Calculated properties

According to r²SCAN, K2C2O4·H2O in C2/c, no. 15 has a distance between the nearest hydrogen and oxygen atoms of 0.98 Å, a distance between the nearest carbon and oxygen atoms of 1.25 Å and a distance between the nearest potassium and oxygen atoms of 2.73 Å.
At the r²SCAN level, CaAg6Ga2 in P4/mmm, no. 123 shows a Ga–Ga nearest-neighbor distance of 2.48 Å, a distance between the nearest silver and gallium atoms of 2.61 Å, an Ag–Ag nearest-neighbor distance of 2.90 Å and a distance between the nearest calcium and gallium atoms of 3.25 Å.
According to r²SCAN, WFeCo2 in P4/mmm, no. 123 has a distance between the nearest iron and cobalt atoms of 2.53 Å and a distance between the nearest tungsten and cobalt atoms of 2.53 Å.
According to r²SCAN, filled skutterudite LaOs4Sb12 has a distance between the nearest osmium and antimony atoms of 2.64 Å and a distance between the nearest lanthanum and antimony atoms of 3.51 Å.
At the r²SCAN level, CaY2 in P-3m1, no. 164 shows an Y–Y nearest-neighbor distance of 3.54 Å and a Ca–Ca nearest-neighbor distance of 3.68 Å.
At the r²SCAN level, Sc3N2S in P6_3/mmc, no. 194 shows a distance between the nearest scandium and nitrogen atoms of 2.21 Å and a distance between the nearest scandium and sulfur atoms of 2.61 Å.
At the r²SCAN level, NiPd2Ge4 in R-3m, no. 166 shows a distance between the nearest nickel and germanium atoms of 2.45 Å and a distance between the nearest palladium and germanium atoms of 2.51 Å.
At the r²SCAN level, MgHf in R-3m, no. 166 shows a Hf–Hf nearest-neighbor distance of 3.02 Å and a Mg–Mg nearest-neighbor distance of 3.20 Å.
According to r²SCAN, Y2Pd9Zn in P4/mmm, no. 123 has a Pd–Pd nearest-neighbor distance of 2.71 Å, a distance between the nearest palladium and zinc atoms of 2.71 Å and a distance between the nearest yttrium and palladium atoms of 2.87 Å.
According to r²SCAN, CsLu2CuS4 in Cmcm has a distance between the nearest copper and sulfur atoms of 2.30 Å, a distance between the nearest lutetium and sulfur atoms of 2.65 Å and a distance between the nearest cesium and sulfur atoms of 3.28 Å.
At the r²SCAN+U level, ordered Ba0.25Sr0.75CoO3 in P1, no. 1 shows a distance between the nearest cobalt and oxygen atoms of 1.82 Å, a distance between the nearest strontium and oxygen atoms of 2.52 Å and a distance between the nearest barium and oxygen atoms of 2.68 Å.
At the r²SCAN level, AgTaO3 in R-3c shows a distance between the nearest tantalum and oxygen atoms of 1.99 Å and a distance between the nearest silver and oxygen atoms of 2.44 Å.
At the r²SCAN level, HfTiPd4 in C2/m shows a distance between the nearest titanium and palladium atoms of 2.68 Å and a distance between the nearest hafnium and palladium atoms of 2.77 Å.
According to r²SCAN, Sr(HF2)2 in Fddd, no. 70 has a distance between the nearest hydrogen and fluorine atoms of 1.14 Å and a distance between the nearest strontium and fluorine atoms of 2.50 Å.
At the r²SCAN level, WAlSi in I4mm, no. 107 shows a distance between the nearest tungsten and silicon atoms of 2.60 Å and a distance between the nearest aluminum and silicon atoms of 2.67 Å.
According to r²SCAN, Cu3AsSe2S2 in C2, no. 5 has a distance between the nearest copper and sulfur atoms of 2.25 Å, a distance between the nearest arsenic and sulfur atoms of 2.30 Å and a distance between the nearest copper and selenium atoms of 2.39 Å.
According to r²SCAN+rVV10, PbAl2Se2S2 in Cccm has a distance between the nearest aluminum and sulfur atoms of 2.24 Å, a distance between the nearest aluminum and selenium atoms of 2.40 Å and a distance between the nearest lead and selenium atoms of 3.16 Å.
At the r²SCAN level, christelite (Cu2Zn3(SO4)2(OH)6·4H2O) shows a distance between the nearest hydrogen and oxygen atoms of 0.97 Å, a distance between the nearest sulfur and oxygen atoms of 1.48 Å, a distance between the nearest copper and oxygen atoms of 1.94 Å and a distance between the nearest zinc and oxygen atoms of 2.04 Å.
According to r²SCAN, SrMg3Sn2 in C2/m, no. 12 has a distance between the nearest magnesium and tin atoms of 2.82 Å and a distance between the nearest strontium and tin atoms of 3.52 Å.
At the r²SCAN level, BaIrF6 in R-3 shows a distance between the nearest iridium and fluorine atoms of 1.94 Å and a distance between the nearest barium and fluorine atoms of 2.66 Å.
According to r²SCAN, Sr3Pd3Ga8 in C2/m, no. 12 has a distance between the nearest palladium and gallium atoms of 2.57 Å and a distance between the nearest strontium and gallium atoms of 3.07 Å.
According to r²SCAN+rVV10, C10H14Cu2N4O8 in P-1, no. 2 has a distance between the nearest copper and oxygen atoms of 1.88 Å.
According to r²SCAN+U, Co3Nb(PO4)4 in Pm has a distance between the nearest phosphorus and oxygen atoms of 1.47 Å, a distance between the nearest cobalt and oxygen atoms of 1.84 Å and a distance between the nearest niobium and oxygen atoms of 1.87 Å.
According to r²SCAN, SrPtZnAl in R3m, no. 160 has a distance between the nearest platinum and aluminum atoms of 2.53 Å, a distance between the nearest zinc and aluminum atoms of 2.62 Å and a distance between the nearest strontium and platinum atoms of 3.14 Å.